First-principles data

| compound | symmetry | method | result |
|---|---|---|---|
| ZnAu2O4 | I41/a, #88 | HSE06 hybrid DFT | calculated Eg 2.8 eV |
| Mn3CuC | Pm-3m, #221 | GGA-PBE | volumetric mass density 6.91 g/cc; E_coh per atom 4.52 eV atom⁻¹; total DOS at the Fermi energy 0.55 per eV per atom |
| MnMoSCl3 | Pm, #6 | r2SCAN+U | highest magnetic moment on any atom 4.48 Bohr magnetons; magnetization 0.00 T |
| Zr3V3Si2B | P-62m | r2SCAN meta-GGA | highest magnetic moment on any atom 1.30 Bohr magnetons; magnetization 0.00 T; Fermi-level spin polarization magnitude 0.0 %; magnetic energy difference ΔE = E_other − EFM (lowest-energy other order) -67 meV per magnetic atom |